r2SCAN+rVV10 shifted to the HSE06 gap gives Cs2AgAlSb2 (Ibam) a long-wavelength index of refraction of 3.04, an optical dielectric constant of 9.26, a RI at 589 nm of 3.66, a long-wavelength refractive-index anisotropy of 0.431, a Δn(589 nm) of 0.751 and an E_onset (direct absorption, α = 1/μm) of 1.39 eV.